DFT results

With PET-OMat-S+D3(BJ) (machine-learned potential), we obtain for In$_4$AlGaP$_3$As$_3$ [No. 8] a cell volume V (Z = 2) of 602.0 Å³ and a volume per atom of 25.08 Å³.

With r2SCAN, we obtain for Ti$_2$VB$_4$ [No. 44] a unit-cell volume of 128.9 Å³ and a number of atoms in the cell of 14.

Calculations on InGaS$_3$ [No. 36] with r2SCAN+D3(BJ) yield a cell volume V of 444.6 Å³, a number of formula units Z of 4 and a volume per atom of 22.23 Å³.

Calculations on MgSbSeSI [C2/m] with vdW-DF yield a volume of the unit cell of 584.2 Å³ and a number of atoms in the cell of 20.

With PBEsol, we obtain for Sc$_2$Ti$_2$O$_7$ [No. 12] a unit-cell volume of 286.2 Å³ and a number of atoms in the cell of 22.

With MACE-MPA-0 (machine-learned potential), we obtain for Nb$_5$CrW$_4$ [No. 8] a volume of the unit cell of 332.6 Å³ and a number of formula units Z of 2.

Calculations on MoIrAl$_3$ [No. 221] with r2SCAN yield a unit cell volume of 224.8 Å³ and a number of formula units Z of 3.

With r2SCAN+rVV10, we obtain for PaSn2Br8 [C2/m] a volume of the unit cell of 774.6 Å³, a number of atoms in the cell of 22 and a volume per atom of 35.21 Å³.

With r2SCAN+D3(BJ), we obtain for ZrSn$_2$S$_4$Se$_2$ [No. 12] a unit cell volume of 433.1 Å³ and a number of formula units Z of 2.

Calculations on MnFe$_2$Se$_4$ [No. 50] with r2SCAN+rVV10 yield a conventional cell volume of 343.3 Å³ and a number of atoms in the cell of 14.

With EAM (force field), we obtain for Zr$_2$AuAl$_3$ [No. 166] a unit-cell volume (hexagonal axes) of 340.8 Å³ and a number of atoms in the cell of 18.

Calculations on VNbO$_4$ [No. 35] with HSE06 yield a conventional cell volume of 132.9 Å³ and a number of formula units Z of 2.

With r2SCAN, we obtain for Co3Ir4 [P63/m] a unit cell volume (14 atoms) of 181.4 Å³.

With PET-OMat-S (machine-learned potential), we obtain for ordered Si$_{2.5}$Ge$_{0.5}$C$_2$ [No. 44] a cell volume V (20 atoms) of 241.6 Å³.

With r2SCAN+rVV10, we obtain for Na$_3$LiNp$_3$Se$_8$ [No. 166] a unit cell volume (hexagonal axes, Z = 3) of 1190 Å³.

Calculations on Ca2GeSe4 [P21/m] with r2SCAN yield a conventional cell volume (Z = 2) of 368.9 Å³.